Computed values

We ran PBEsol+DMFT on Cr2CN in P-6m2 (1 + 1 superlattice) and found that its largest long-lived d-shell local moment in the paramagnetic state is 0.215 μ_B, its largest equal-time local magnetic moment of any d shell is 1.886 μ_B and its ratio of the quasiparticle effective mass to the band mass is 1.350.
We ran PBEsol+DMFT on Mn5CuGe2 in Amm2, orthorhombic (under uniaxial strain of -2% in the [010] direction) and found that its largest long-lived d-shell local moment in the paramagnetic state is 3.120 μ_B and its largest equal-time local magnetic moment of any d shell is 3.379 μ_B.
We ran PBEsol+DMFT on TiTe3 in P4/mmm (+2% biaxial strain in the (110) plane) and found that its largest long-lived d-shell local moment in the paramagnetic state is 1.943 μ_B, its largest equal-time local magnetic moment of any d shell is 2.201 μ_B and its ratio of the quasiparticle effective mass to the band mass is 5.141.
When Cr2NiAu in P4/mmm, tetragonal (under uniaxial strain of +2.4% in the [110] direction) is calculated with PBEsol+DMFT, the largest long-lived d-shell local moment in the paramagnetic state is 3.577 μ_B and the largest equal-time local magnetic moment of any d shell is 3.809 μ_B.
We ran PBEsol+DMFT on a (001)-oriented surface of Mo3IrPt2 in P2/m, monoclinic (13.3 Å thick film) and found that its largest long-lived d-shell local moment in the paramagnetic state is 0.170 μ_B, its largest equal-time local magnetic moment of any d shell is 1.833 μ_B and its ratio of the quasiparticle effective mass to the band mass is 1.100.
When Ta5Nb2 in I4/mmm, tetragonal is calculated with PBEsol+DMFT, the largest long-lived d-shell local moment in the paramagnetic state is 0.158 μ_B, the largest equal-time local magnetic moment of any d shell is 1.739 μ_B and the ratio of the quasiparticle effective mass to the band mass is 1.035.
When an Al_Zn center in V7Zn in R-3m, rhombohedral (substitution level 1/4) is calculated with PBEsol+DMFT, the largest long-lived d-shell local moment in the paramagnetic state is 0.343 μ_B and the largest equal-time local magnetic moment of any d shell is 1.947 μ_B.
When CrSn4 in Im-3m, cubic (same cell size and shape as CrAl4) is calculated with PBEsol+DMFT, the largest long-lived d-shell local moment in the paramagnetic state is 1.015 μ_B, the largest equal-time local magnetic moment of any d shell is 2.045 μ_B and the ratio of the quasiparticle effective mass to the band mass is 2.101.
When Ta3CrAl2C2 in P3m1, trigonal (under biaxial strain of +3% in the (0001) plane) is calculated with PBEsol+DMFT, the largest long-lived d-shell local moment in the paramagnetic state is 0.442 μ_B, the largest equal-time local magnetic moment of any d shell is 2.023 μ_B and the ratio of the quasiparticle effective mass to the band mass is 1.203.
We ran PBEsol+DMFT on ZrTiSe2Te2 in P2/m, monoclinic and found that its largest long-lived d-shell local moment in the paramagnetic state is 0.089 μ_B, its largest equal-time local magnetic moment of any d shell is 1.515 μ_B and its ratio of the quasiparticle effective mass to the band mass is 1.090.
When MnRhCoGe in F-43m, cubic (under uniaxial strain of +1% in the [111] direction) is calculated with PBEsol+DMFT, the largest long-lived d-shell local moment in the paramagnetic state is 3.650 μ_B and the largest equal-time local magnetic moment of any d shell is 3.789 μ_B.
We ran PBEsol+DMFT on MnIr2Ge in Fm-3m (on the lattice of ZnIr2Ge) and found that its largest long-lived d-shell local moment in the paramagnetic state is 3.765 μ_B and its largest equal-time local magnetic moment of any d shell is 3.886 μ_B.
When FeIr4Mg3 in P4/mmm, tetragonal is calculated with PBEsol+DMFT, the largest long-lived d-shell local moment in the paramagnetic state is 2.602 μ_B and the largest equal-time local magnetic moment of any d shell is 2.835 μ_B.
We ran PBEsol+DMFT on ScRhTe in F-43m, cubic and found that its largest long-lived d-shell local moment in the paramagnetic state is 0.025 μ_B and its largest equal-time local magnetic moment of any d shell is 1.102 μ_B.
When MoRu4Al3 in P4/mmm is calculated with PBEsol+DMFT, the largest long-lived d-shell local moment in the paramagnetic state is 0.079 μ_B, the largest equal-time local magnetic moment of any d shell is 1.699 μ_B and the ratio of the quasiparticle effective mass to the band mass is 1.123.
We ran PBEsol+DMFT on a (11-20)-oriented surface of MoRuGe in P-6m2, hexagonal (6.3 Å thick film) and found that its largest long-lived d-shell local moment in the paramagnetic state is 0.262 μ_B, its largest equal-time local magnetic moment of any d shell is 1.834 μ_B and its ratio of the quasiparticle effective mass to the band mass is 1.193.